First-principles data

Compound	Space group	Method	Volume of the conventional unit cell [Å³]	Number of formula units Z
hexagonal TmZr₂Te₃	P6̄2m	r²SCAN+rVV10	150.7	1